First-principles data

HSE gives Cs$_2$Ag$_2$PbBr$_6$ (C2/m, monoclinic) a computed E$_g$ of 2.94 eV.
Measurements on unstrained Mg3Sb2 (α, P-3m1) find a band gap of 0.82 eV (298 K). LDA gives Mg3Sb2 (P-3m1) (+1.5% uniaxial strain along [0001]) (remark: doubtful: the gap is so narrow that the bands may be crossed or inverted) a computed E$_g$ of 0.08 eV.
HSE gives Fr2Ga2As2O (C2/m) a computed E$_g$ of 1.54 eV.
HSE gives Na$_2$UN$_3$ (C2/m, monoclinic) a computed E$_g$ of 0.98 eV.
HSE predicts that Ga$_3$AlP$_2$As$_2$ (Fmm2, orthorhombic) has a computed E$_g$ of 1.92 eV.
Experiment gives unstrained NbS2 (phase not stated) a band gap of 0 eV (a metal, no gap). optB86b-vdW predicts that 3R-NbS$_2$ (R3m, rhombohedral) (+1.5% shear strain between [11-20] and [0001]) has a computed E$_g$ of 0.00 eV.
Experimentally, Ca2SnO4 (Pbam) has a band gap of 5.05 eV. HSE predicts that Ca$_2$SnO$_4$ (Pbam, orthorhombic) has a computed E$_g$ of 4.55 eV.
HSE predicts that HoICl$_2$ (C2/m, monoclinic) (remark: 4f levels left out) has a computed E$_g$ of 4.53 eV.